1. Ba2Pd6InGa in R-3: DFT (r2SCAN) bulk modulus 73 GPa
2. ScCu2As2 in P-3m1: DFT (r2SCAN) bulk modulus 102 GPa
3. Cu3BSe4 in I-42m: DFT (r2SCAN) bulk modulus 85 GPa
4. weberite-type Gd3NbO7 in C2221: DFT (r2SCAN) bulk modulus 142 GPa
5. CdAl2 in P-3m1: DFT (r2SCAN) bulk modulus 75 GPa
6. ordered Ba0.5Sr0.5Te in R-3m: r2SCAN+rVV10 bulk modulus 34 GPa
7. Y5Ag in P4/mmm: SevenNet-0 (machine-learned potential) bulk modulus 49 GPa
8. V2W2Al in C2/m: DFT (r2SCAN) bulk modulus 201 GPa
9. In4Bi3Sb in P4mm: r2SCAN+rVV10 bulk modulus 36 GPa
10. Zr4N4SeBr2 in R-3m: r2SCAN+D4 bulk modulus 63 GPa
11. Cu5Au4Ga in P-1: DFT (r2SCAN) bulk modulus 151 GPa
12. In2WO4 in Fd-3m: DFT (r2SCAN) bulk modulus 47 GPa